DFT (PBEsol) gives Al2Ga2N3As (space group Pmm2) a density of states within about 0.2 eV of the Fermi level of 0.124 states/eV per atom.
r2SCAN+U predicts that Cs2CoO3 (space group Cmce) has a mean phonon frequency (Cs) of 66 cm-1, a mean phonon frequency (Co) of 288 cm-1 and a mean phonon frequency (O) of 349 cm-1.
TM predicts that GaAuSc (space group Imm2) (remark: doubtful: it includes the strain energy of another functional's geometry) has an energy relative to the P-6m2 structure of -12.08 meV/atom.
HSE06 hybrid DFT gives ZnPbSn2P3Sb (space group P1) a computed smallest direct gap of 1.115 eV and a hole mass (harmonic mean over directions) of 0.367 m_e.
r2SCAN meta-GGA predicts that NpAg2LiS4 (space group P2/m) has a magnetic moment of 0.00 μB/atom.
r2SCAN+rVV10 gives Rh3Bi12Cl2 (space group Fddd) a states at the Fermi level per eV per atom of its element (Rh 4d) of 0.094, a states at the Fermi level per eV per atom of its element (Bi 6s) of 0.006, a states at the Fermi level per eV per atom of its element (Bi 6p) of 0.083 and a states at the Fermi level per eV per atom of its element (Cl 3p) of 0.013.
DD-RSH-CAM gives substitutional niobium on the titanium site in karrooite (magnesium dititanate) (space group Cmcm) (remark: further charges may be stable) a transition level above valence band (+1/0) of 4.76 eV.
r2SCAN+rVV10 predicts that stannous tungstate (space group Pnna) has a density-of-states mass of the electrons of 3.74 mₑ, a density-of-states mass of the holes of 4.46 mₑ, an electrons' least distance to the next band, among the states near their edge of 0.00 eV, an electron mass in the lightest direction of 0.85 mₑ, an electron mass in the heaviest direction of 17.27 mₑ and a distance from the electrons' edge to the other spin's of 0.00 eV.
PET-OMat-S (machine-learned potential) gives AlIn2P2N (space group Cm) (remark: without LO-TO splitting) a highest zone-center phonon of 653 cm-1.
r2SCAN meta-GGA predicts that Au5CaBaSi2 (space group P4/mmm) has a resistivity times mean free path along worst axis of 29.4 ×10⁻¹⁶ Ω m².
r2SCAN+U gives o-YMO a bulk over shear modulus of 2.20, a longitudinal sound speed of 7.03 km/s, a transverse sound speed of 3.74 km/s, a mean sound speed of 4.18 km/s, a Debye temperature of 553 K and a minimum lattice thermal conductivity of 1.6 W/(m K).
RPA@r2SCAN predicts that Hf3B2N (space group P-3m1) (remark: doubtful: it includes the strain energy of another functional's geometry) has a formation energy of -0.95 eV/atom.
r2SCAN meta-GGA predicts that CuGdS2 (space group P21/c) has a vibrational free energy (50 K) of 32 meV/atom, a vibrational free energy (100 K) of 28 meV/atom, a vibrational free energy (200 K) of 9 meV/atom, a vibrational free energy (298 K) of -20 meV/atom, a vibrational free energy (600 K) of -153 meV/atom and a vibrational free energy (1000 K) of -389 meV/atom.
r2SCAN meta-GGA gives In3Pd2Ba (space group Cmcm) a unscreened plasma energy of free electrons of 3.64 eV, a least unscreened plasma energy over polarisations of 3.43 eV, a lowest plasmon of 10.52 eV, a plasmonic quality −ε1/ε2 at 633 nm of 0.23, a sunlight absorbed by an opaque piece of 41 % and a daylight through a 10 nm film of 31 %.
r2SCAN meta-GGA gives GaSr6N5 (space group P63/mcm) a rms displacement along one axis (N, 0 K) of 6.5 pm, a rms displacement along one axis (N, 300 K) of 10.4 pm, a rms displacement along one axis (Ga, 0 K) of 3.9 pm, a rms displacement along one axis (Ga, 300 K) of 7.8 pm, a rms displacement along one axis (Sr, 0 K) of 4.2 pm and a rms displacement along one axis (Sr, 300 K) of 9.5 pm.
HSE06 hybrid DFT predicts that a random solid solution of MgTe1−xSex (x = 0.111) (space group F-43m) has a computed band gap of 3.22 eV.